| Formula | Symmetry | System | Functional | Remark | E$_{ad}$ of H$_{2}$O on a metal(loid) cation [eV] | E$_{ads}$(H$_{2}$O) − E$_{ads}$(NH$_{3}$) on a metal or metalloid ion [eV] |
|---|---|---|---|---|---|---|
| ZrTi$_{3}$O$_{8}$ (010) | P2/c | - | r2SCAN | with the H2O split | -1.33 | 0.05 |
| strontium metatantalate (SrTa$_{2}$O$_{6}$) | Pbcn | (010) facet | r2SCAN | with the H2O split | -1.80 | -0.53 |